When demicheleite-(Br) (BiSBr) in Pnma, No. 62 is calculated with rVV10, the cell volume (12 atoms) is 338.8 Å³.
We ran r²SCAN+U on tetragonal PbVO$_3$ in P4mm, No. 99 and found that its unit-cell volume is 68.50 Å³ and its number of atoms in the cell is 5.
We ran r2SCAN on cubic Ba$_4$SO$_3$ in P-43m, No. 215 and found that its volume of the conventional unit cell (8 atoms) is 235.0 Å³ and its volume per atom is 29.37 Å³.
When tetragonal Cd$_2$HgSSe$_2$ in I-4m2, No. 119 is calculated with SevenNet-l3i5 (machine-learned potential), the conventional cell volume is 347.8 Å³ and the number of atoms in the cell is 12.